Simulation summary

compound; symmetry; case; theory; remark; energy of formation [eV]
NaIrS2; P-3m1; neutral Li interstitial, 36-atom cell, from the pure elements; r2SCAN+D3(BJ)+SOC; -; 0.80
Al₆PtRh₅; Cmmm, orthorhombic; neutral v_Al center (next to 6 Al, 2 Pt and 6 Rh), 36-atom supercell, elemental reference states; HSE06 hybrid DFT; doubtful: it includes the strain energy of another functional's geometry; 2.37
alpha-Sn₃Co; -; neutral v_Sn center, 16g site at (0.17, 0.2, 0.7), under Sn-rich conditions; r2SCAN meta-GGA; -; 0.97
ordered AlAs₀.₅Sb₀.₅; Pmm2, orthorhombic; neutral Hᵢ center, 48-atom supercell, elemental reference states; DFT-LDA; doubtful: it includes the strain energy of another functional's geometry; 0.93
Sc4InC2S; P-6m2; neutral N interstitial, 32-atom cell, from the pure elements; DFT (PBEsol); -; -0.68
SnGe₁₁Si₂; Cm, monoclinic; neutral v_Si center (site 1 of 2), 42-atom supercell, elemental reference states; SevenNet-0 (machine-learned potential); doubtful; 1.30
hibonite (CA6); -; neutral v_O center, Wyckoff site 6h, x = 0.82, y = 0.64, z = 0.25, oxygen-rich growth; r2SCAN meta-GGA; -; 6.83
BiLuBa₂O₆; C2/m, monoclinic; neutral v_Ba center, 30-atom supercell, elemental reference states; SevenNet-0 (machine-learned potential); -; 7.99
MgSiAsP; Cc; neutral As vacancy, As-rich; r2SCAN meta-GGA; -; 3.14
Ra₂NaO₆At; Fm3̄m, cubic; neutral v_O center, 30-atom supercell, elemental reference states; r2SCAN+D3(BJ)-ATM; -; 2.13
V₃HfO₈; Cm, monoclinic; neutral Va_V center (site 2 of 3), 36-atom supercell, elemental reference states; r2SCAN meta-GGA; doubtful; 4.93
BeCdSe2; I-42d; neutral Li interstitial, 32-atom cell, from the pure elements; MACE-MPA-0 (machine-learned potential); -; -0.14
Ag₂Au₁₀La; P1̄, triclinic; neutral Laᵢ center, 26-atom supercell, elemental reference states; vdW-DF2; doubtful: it includes the strain energy of another functional's geometry; 4.76
Sn₆MgCa; P4/mmm, tetragonal; neutral Ca_Mg center, 32-atom supercell, elemental reference states; r2SCAN meta-GGA; -; -1.94
InBaP; P4/nmm, tetragonal; neutral v_In center, 24-atom supercell, elemental reference states; HSE06 hybrid DFT; doubtful: it includes the strain energy of another functional's geometry; 1.71
HfZr2TiN4; P3m1; neutral N vacancy (next to 2 N, 3 Ti and 3 Zr), 32-atom cell, from the pure elements; HSE06 hybrid DFT; doubtful: it includes the strain energy of another functional's geometry; 3.07
InIr₂Sr₂Si; P4mm, tetragonal; neutral Ir_In center, 24-atom supercell, elemental reference states; PET-OMAD-S (machine-learned potential); -; 1.42
BiOsBaO₆; P312, trigonal; neutral Fᵢ center, 27-atom supercell, elemental reference states; r2SCAN meta-GGA; -; -2.92
Sn₂Al₃RuY₃; P6̄2m, hexagonal; neutral v_Sn center, Sn-rich; r2SCAN meta-GGA; -; 2.46
GaInSc₄N₆; Pmm2, orthorhombic; neutral v_N center (site 5 of 6), 24-atom supercell, elemental reference states; DFT (PBEsol); -; 2.94
SnGaMg₁₄; Amm2, orthorhombic; neutral v_Mg center (site 7 of 7), 32-atom supercell, elemental reference states; r2SCAN meta-GGA; -; 0.67
CaSc2Zr3N6; P-1; neutral Zr vacancy (site 1 of 2), 36-atom cell, from the pure elements; MACE-MPA-0 (machine-learned potential); -; 5.05
Al₄NiCo₂Ru; P4/mmm, tetragonal; neutral v_Ru center, 32-atom supercell, elemental reference states; DFT-LDA; doubtful: it includes the strain energy of another functional's geometry; 1.99
Sr2Pd12Ga7; P-6; neutral Ga vacancy, Ga-rich; r2SCAN meta-GGA; -; 1.76
Al₇Ag₂La₂Sr; C2/m, monoclinic; neutral v_La center, 36-atom supercell, elemental reference states; HSE06 hybrid DFT; doubtful: it includes the strain energy of another functional's geometry; 2.84
Cu2HgSiTeS3; Cm; neutral Cu vacancy, Cu-rich; r2SCAN meta-GGA; -; 0.29
ordered ZnSe₀.₁₂₅Te₀.₈₇₅; P3m1, trigonal; neutral v_Te center (site 1 of 7), 48-atom supercell, elemental reference states; PET-OMat-S (machine-learned potential); -; 3.14
Sb₄SSeTe₄; R3m, rhombohedral; neutral Seᵢ center, 40-atom supercell, elemental reference states; r2SCAN+D3(BJ); -; 2.08
Al₂Pd₇Sr₃; C2/m, monoclinic; neutral v_Sr center (16-fold site), 36-atom supercell, elemental reference states; HSE06 hybrid DFT; doubtful: it includes the strain energy of another functional's geometry; 1.55
SnSrS₂; Pmn2₁, orthorhombic; neutral v_Sn center, 32-atom supercell, elemental reference states; WC; doubtful: it includes the strain energy of another functional's geometry; 1.13
Al₅Ag₄Ni; Pm, monoclinic; neutral v_Al center (site 4 of 5), 40-atom supercell, elemental reference states; MACE-MPA-0 (machine-learned potential); -; 0.65
GaZnAg₃Mg; P2₁/m, monoclinic; neutral Zn_Ga center, 36-atom supercell, elemental reference states; MACE-MPA-0 (machine-learned potential); -; 0.01